Simulation summary

formula; space group; functional; remark; result
CaAl₂ThO₆; P2₁/m, monoclinic; r²SCAN; -; magnetic moment 0.00 μB per formula unit
Sc3TiAu4; P4/mmm; PBEsol; another spin order may be lower; magnetic moment 0.91 μB/formula unit
trifluorosulfonium tetrafluoroborate; R3m, rhombohedral; r2SCAN+rVV10; -; net magnetic moment per formula unit 0.00 μB
GdPd₂O₄; I4₁/a, tetragonal; r²SCAN; the magnetic order is undecided; net moment per formula unit 0.00 μB
thallium gallium disulfide; I4̄m2, tetragonal; HSE06; -; magnetic moment 0.00 μB per formula unit
MnVAs2; P-3m1; LDA; other calculations of this phase find no net moment; total spin moment 2.89 μB per formula unit
orthorhombic MgSiN2; Pna21; PBEsol; -; magnetic moment per formula unit 0.00 μB
Pa₂Ru₂Sn; P4/mbm, tetragonal; r²SCAN; -; magnetic moment 0.00 μB per formula unit
RbOs2O6; Fd-3m; vdW-DF3-opt2; -; total spin moment per formula unit 0.00 μB
AlSiS₄; I4̄, tetragonal; r²SCAN; -; magnetic moment per formula unit 1.00 μB
CaLaSi2; Pmc21; r²SCAN; -; net magnetic moment 0.5 μB per formula unit
Cu₆FeTiSe₈; P4̄2m, tetragonal; r²SCAN; the magnetic order is undecided; total magnetic moment per formula unit 2.18 μB
HfMn2Sb2; I4/mmm; HSE06; another spin order may be lower; magnetic moment 8.44 μB per formula unit
YCu₃P₂; P3̄m1, trigonal; r²SCAN; -; magnetic moment 0.00 μB per formula unit
AgCuInF6; C2/c; r2SCAN+U; -; magnetic moment 0.00 μB per formula unit
NbV2S6; Cm; rVV10; another spin order may be lower; net magnetic moment per formula unit 2.57 μB
Pb₂GaCl₇; Pmn2₁, orthorhombic; r2SCAN+rVV10; -; magnetic moment per formula unit 0.00 μB
Nb₇S₈; P3m1, trigonal; r²SCAN; the magnetic order is undecided; total spin moment per formula unit 0.00 μB
Y₂CoCrO₆; R3̄, rhombohedral; r²SCAN; another spin order may be lower; net moment 6.67 μB/formula unit
Zn2PtO4; Imma; r²SCAN; -; net moment 0.00 μB/formula unit
BaMnCoAs2; I-4m2; PBE; "doubtful; other calculations of this phase find no net moment"; total spin moment 1.83 μB/formula unit
GdY₃RuI₅; P1, triclinic; r²SCAN; -; net moment 0.00 μB/formula unit
WMoMnB₂; Cmmm, orthorhombic; PBE; another spin order may be lower; net moment 2.02 μB per formula unit
Mg₃NiSb; P2₁/m, monoclinic; r2SCAN+rVV10; -; net magnetic moment per formula unit 0.00 μB
Sr₁₇Cu₁₈AuP₁₈; C2, monoclinic; HSE06; -; magnetic moment 0.00 μB per formula unit
hafnium oxide; Pca2₁, orthorhombic; HSE06; -; net moment 0.00 μB per formula unit
Sc3CoIn2; P4/mmm; vdW-DF2; -; total magnetic moment 0.48 μB/formula unit
Fe₅Co₂Pd₃; P4/mmm, tetragonal; LDA; another spin order may be lower; total magnetic moment 18.59 μB/formula unit
ThSiS4; P21/c; PBEsol; -; magnetic moment 0.00 μB per formula unit
orthorhombic lanthanum vanadite; -; r2SCAN+U; -; total spin moment 0.00 μB/formula unit
Mg₃₀CoTiO₃₂; P4/mmm, tetragonal; r2SCAN+U; the magnetic order is undecided; magnetic moment 3.00 μB/formula unit
EuCa₂Sn₄; Immm, orthorhombic; PBEsol+SOC; another spin order may be lower; total magnetic moment 6.97 μB per formula unit